When hexagonal YNi₃Be₂ [P6/mmm, hexagonal] is calculated with DFT (r2SCAN), the volume-normalised absorption cross-section of a small spherical particle in water over 400–700 nm is 23 μm²/μm³ and the volume-normalised absorption cross-section of a small spherical particle in water over 700–1350 nm is 3.6 μm²/μm³.
When non-crystalline In₃SbTe₂ is calculated with r2SCAN+rVV10 (remark: a learned potential made the glass; this method failed its lab check; its conductivities tend to be low), the kAF (T = 100 K) is 0.172 W m⁻¹ K⁻¹, the kAF (T = 150 K) is 0.179 W m⁻¹ K⁻¹, the kAF (T = 200 K) is 0.182 W m⁻¹ K⁻¹, the kAF (T = 250 K) is 0.183 W m⁻¹ K⁻¹, the kAF (T = 400 K) is 0.184 W m⁻¹ K⁻¹ and the kAF (T = 500 K) is 0.184 W m⁻¹ K⁻¹.